DFT results

monoclinic CuAsSe<sub>4</sub> (C2/c, monoclinic) by AM05 (remark: doubtful: it includes the strain energy of another functional's geometry) → relative energy E<sub>rel</sub> (reference: C2/m structure) 62.36 meV atom⁻¹